MgLa in #129 was studied in revTPSS, where its N(E) within ~0.2 eV of EF equals 1.157 states/eV per atom.

Mg3TiRh4 in #123 (uniaxially strained by +3.6% along [001]) was studied in DFT (PBEsol), where its N(E) within ~0.2 eV of EF equals 0.389 states/eV per atom and its uniaxial stress (tension positive) equals 4.884 GPa.